Calculated properties

rhombohedral ordered ScI1.5Br1.5 in R3 by vdW-DF-cx -> computed smallest direct gap 2.210 eV
ceria (CeO2) in Fm-3m by DFT-HSE06 -> computed band gap 3.52 eV; vs experiment: band gap = 3.2 eV (cubic)